First-principles data

V2CrIr5 (Pbam)
functional: r²SCAN
abs(m_spin) on Cr (SOC): 2.61 Bohr magnetons

TaNbS (P4/nmm)
functional: r2SCAN+rVV10
net spin moment: 0.00 Bohr magnetons per atom

SrRhO2 (Cmcm)
functional: r²SCAN
imaginary part of the interband dielectric function at 0.5 eV: 0.72
imaginary part of the interband dielectric function at 0.75 eV: 1.1
imaginary part of the interband dielectric function at 1 eV: 1.4
imaginary part of the interband dielectric function at 1.25 eV: 1.7
imaginary part of the interband dielectric function at 1.5 eV: 1.8
imaginary part of the interband dielectric function at 2 eV: 0.86

Tm5Rh4Si10 (P4/mbm)
functional: r²SCAN
ΔEf: -0.92 eV atom⁻¹

Ag5Au2Zn (Pbam)
functional: r²SCAN
CIELAB lightness: 93
color coordinate a*: 4
CIE 1976 b* coordinate: 5
colour coordinate C* (CIELAB): 7

AgZr2S4 (Fd-3m)
functional: r²SCAN
real part of the dielectric constant at a wavelength of 633 nm: 8.8
dielectric loss factor ε″ at 633 nm wavelength: 1.2

LaAcCuO4 (I4mm)
functional: HSE06
max. abs. magnetic moment per Cu atom (within atomic spheres): 0.68 Bohr magnetons

TiPdSi (P-62m)
functional: r²SCAN
ΔEf: -0.84 eV atom⁻¹